DFT results

crystal  space group  case  method  result
Ta6CoAs2  P-62m  -  r²SCAN  theoretical band gap 0.00 eV
Al7PAs2Sb4  R3m  at 6 GPa  evGW0@PBEsol  theoretical band gap 1.01 eV
InSbTe2  R3m, no. 160  -  r2SCAN+rVV10  colour CIELAB (L*) 85; colour CIELAB (a*) 2; colour CIELAB (b*) -1; colour CIELAB (C*) 2
CsCr5Te8  C2/m, no. 12  -  HSE  theoretical gap of one spin 1.44 eV
Ta3VC2As2  P3m1, no. 156  -  r²SCAN  permittivity at 633 nm (ε1) 0.63; permittivity at 633 nm (ε2) 23
Zr2Al4C5  R-3m, no. 166  300 K  r²SCAN  cubic forces at classical thermal displacements percent of harmonic 13; four phonon percent of heat carrying phonons scattering 3; tunnelling percent of conductivity 1
SnPb2O4  P1, no. 1  (001) biaxial strain, ε = +4.5%  rVV10  lowest optical phonon at the zone centre (negative if imaginary) 47.99 cm⁻¹
antimony arsenide  P2_13, no. 198  -  r2SCAN+rVV10  mean electron effective mass 0.22 m_e
C10H10CuN6O6  P-1, no. 2  -  r2SCAN+rVV10 and HSE06  strongest infrared line 1510 cm-1; strongest infrared line's intensity 1886 km/mol; total infrared intensity 6911 km/mol; highest polar longitudinal frequency 3246 cm-1
C25H28N2O12S2  P1, no. 1  -  r2SCAN+rVV10  nearest neighbours (H–O) 1.01 Å; nearest neighbours (H–N) 1.03 Å; nearest neighbours (C–H) 1.08 Å; nearest neighbours (C–O) 1.23 Å; nearest neighbours (C–C) 1.34 Å; nearest neighbours (O–S) 1.44 Å
PbNi2Br6  P-31m, no. 162  -  evGW@r2SCAN  theoretical band gap 4.65 eV
ScBiO4  Cmmm, no. 65  (010) biaxial strain, ε = +1%  GGA-PBEsol  energy relative to the unstrained cell 3.193 meV/atom; mean in-plane stress, positive in tension 4.138 GPa; median energy of the optical transitions 5.602 eV